With r2SCAN+rVV10, we obtain for LaScC2 (space group P21/m) a unit-cell volume (Z = 4) of 314.6 Å³.
With r2SCAN, we obtain for CaF2-type uranium dinitride a unit-cell volume of 145.8 Å³, a number of formula units Z of 4 and a volume per atom of 12.15 Å³.
Calculations on Ti2Cu3 (space group P4/nmm) with r2SCAN+rVV10 yield a unit-cell volume of 134.0 Å³, a number of formula units Z of 2 and a volume per atom of 13.40 Å³.
With GFN1-xTB (tight binding), we obtain for GeSi5N8 (space group R-3m) a unit-cell volume (hexagonal axes) of 386.5 Å³, a number of formula units Z of 3 and a volume per atom of 9.202 Å³.
Calculations on ErPt3 (space group Pm-3m) with r2SCAN yield a unit-cell volume (4 atoms) of 67.32 Å³.
With PBE+U, we obtain for Ba4La2Ni6O13 (space group Fmmm) a unit-cell volume (100 atoms) of 1519 Å³ and a volume per atom of 15.19 Å³.
With r2SCAN+rVV10, we obtain for IrPt2Ni5Si8 (space group Pm) a unit-cell volume of 206.8 Å³ and a number of atoms in the cell of 16.
With PET-OMat-S (machine-learned potential), we obtain for NiGa2Al (space group Cmcm) a unit-cell volume of 238.7 Å³, a number of formula units Z of 4 and a volume per atom of 14.92 Å³.
Calculations on Ti2Ge3 (space group Fmmm) with r2SCAN yield a unit-cell volume (40 atoms) of 654.8 Å³ and a volume per atom of 16.37 Å³.
With SevenNet-0+D3(BJ) (machine-learned potential), we obtain for InS (space group P63/mmc) a unit-cell volume (Z = 4) of 210.5 Å³.
With r2SCAN, we obtain for MgSb2(PO4)2(OH)2 (space group P1) a unit-cell volume (Z = 1) of 219.0 Å³ and a volume per atom of 12.88 Å³.
With r2SCAN, we obtain for Cu21Mn3Si3O12(PO4)5 (space group P3) a unit-cell volume (64 atoms) of 747.5 Å³.
With PET-OMat-S (machine-learned potential), we obtain for MgGeSi2As4 (space group I-4) a unit-cell volume of 387.8 Å³, a number of atoms in the cell of 16 and a volume per atom of 24.24 Å³.
With PBE, we obtain for CdZn3O2Te2 (space group P-4m2) a unit-cell volume of 164.7 Å³ and a number of formula units Z of 1.
Calculations on TiP-type ZrAs (space group P63/mmc) with MACE-MPA-0 (machine-learned potential) yield a unit-cell volume of 164.2 Å³ and a number of formula units Z of 4.
With r2SCAN+rVV10, we obtain for K2MnS2 (space group Ibam) a unit-cell volume of 522.4 Å³ and a number of formula units Z of 4.